Task: estimate the GGA-PBEsol result for AlGaNP (P3m1, trigonal).
Answer: cell volume V 124.0 Å³, number of formula units Z 2 and volume per atom 15.50 Å³

Q: What does r2SCAN-L give for Pt4Cr3 (I4/mmm, tetragonal)?
A: The cell volume V is 194.4 Å³ and the number of atoms in the cell is 14.

Q: What does PET-OMAD-S (machine-learned potential) give for InIrNbLi (F-43m, cubic)?
A: The cell volume V (16 atoms) is 250.3 Å³.

Task: estimate the LDA result for Au4MgS6 (R-3m, rhombohedral).
Answer: cell volume V (hexagonal axes) 798.5 Å³ and number of atoms in the cell 33